Calculated properties

1. BaPb(SO4)2 (space group Pmc21): r²SCAN valence-band separation E$_{v1}$ − E$_{v2}$ 0.00 eV
2. monolayer WSe$_{2}$ on a Hf(0001) electrode: r²SCAN+rVV10 unrelaxed interfacial cleavage energy 1.32 J/m^2, out-of-plane spacing between the 2D layer and the electrode 2.52 Å, WF of the contact 4.58 eV, vacuum level shift on adding the 2D layer -0.369 eV